[r2SCAN+rVV10] hexagonal In₂CaP₂ (P6₃/mmc, no. 194): bulk modulus = 62 GPa
[r2SCAN+rVV10] La₂O₃(0001)–CuPd(110) interface (remark: this method failed a lab check: a work of adhesion's change between two substrates): work of separation = 1.24 J/m², work of adhesion (at most twice the metal's surface energy) = 1.24 J/m², contact angle = 111 degrees
[r2SCAN meta-GGA] Ag2MgSnS4 (I-4): highest phonon frequency = 384 cm-1, highest longitudinal phonon frequency at gamma = 384 cm-1, mean phonon frequency = 187 cm-1, Debye temperature of the mean phonon frequency = 359 K, widest phonon gap = 28 cm-1, zero point energy = 34.8 meV/atom
[r2SCAN meta-GGA] cubic CoRb₂F₆ (Fm3̄m, no. 225), -3.6% uniaxial strain along [001], other dimensions held: calculated band gap = 0.9 eV
[optB88-vdW] monoclinic Au₃Pt (C2/m, no. 12), +2.4% biaxial strain in the (001) plane: lowest optical phonon at the zone centre (negative if imaginary) = 44.52 cm⁻¹
[r2SCAN meta-GGA] monoclinic Sc₆GeAs₂Se₃ (C2/m, no. 12): reflectance (450 nm) = 34 %, reflectance (550 nm) = 36 %, reflectance (633 nm) = 36 %, reflectance (650 nm) = 36 %
[r2SCAN meta-GGA] triclinic CuZrF₆ (copper(II) hexafluorozirconate) (P1̄, no. 2): bulk over shear modulus = 0.77, longitudinal sound speed = 3.18 km/s, transverse sound speed = 2.20 km/s, mean sound speed = 2.39 km/s, Debye temperature = 293 K, minimum lattice thermal conductivity = 0.72 W/(m K)
[r2SCAN meta-GGA] LaNiIrSnP (P4/nmm): mean Bader charge (La) = 1.53 e, mean Bader charge (Ni) = -0.52 e, mean Bader charge (Ir) = -0.48 e, mean Bader charge (Sn) = -0.12 e, mean Bader charge (P) = -0.40 e